Computed values

Crystal & Space group & System & Method & Result \\
\hline
La$_{3}$Ir$_{2}$Pd$_{2}$Ge$_{4}$ & Immm & - & DFT (r2SCAN) & computed E$_{g}$ (with SOC) 0.00 eV \\
ScHfNi$_{2}$Ga$_{4}$ & Amm2 & - & DFT (r2SCAN) & computed E$_{g}$ (with SOC) 0.00 eV \\
La$_{2}$AuGa$_{4}$Al$_{3}$ & P$\bar{4}$m2 & - & DFT (r2SCAN) & computed E$_{g}$ (with SOC) 0.00 eV \\
Ag$_{0.625}$Cu$_{0.375}$InSe$_{2}$ & I$\bar{4}$2d & disordered solid solution & hybrid DFT (HSE06) & computed E$_{g}$ (with SOC) 0.81 eV; computed band gap bowing parameter 0.13 eV \\
Ba$_{2}$BiSb & Amm2 & - & hybrid DFT (HSE06) & computed E$_{g}$ (with SOC) 0.00 eV \\
LaTaO$_{4}$ & Pbca & - & hybrid DFT (HSE06) & computed E$_{g}$ (with SOC) 4.19 eV \\
LaCuSn$_{3}$ & Cmmm & - & DFT (r2SCAN) & computed E$_{g}$ (with SOC) 0.00 eV \\
Ta$_{6}$NbMo$_{2}$ & C2/m & - & DFT (r2SCAN) & computed E$_{g}$ (with SOC) 0.00 eV \\
LaNiPdSnAs & P4/nmm & - & hybrid DFT (HSE06) & computed E$_{g}$ (with SOC) 0.00 eV \\
Cs$_{8}$H$_{3}$Br$_{4}$Cl & R$\bar{3}$m & - & hybrid DFT (HSE06) & computed E$_{g}$ (with SOC) 4.21 eV \\
(NO$_{2}$)$_{7}$Pd(NO)(PF$_{6}$)$_{8}$ & Pm & - & HSE06+D3 & computed E$_{g}$ (with SOC) 3.05 eV; density ρ 2.68 g cm⁻³; energy relative to competing phases 29 meV atom⁻¹ \\
BaMo$_{3}$Te$_{3}$ & P6$_{3}$/m & - & hybrid DFT (HSE06) & computed E$_{g}$ (with SOC) 0.00 eV \\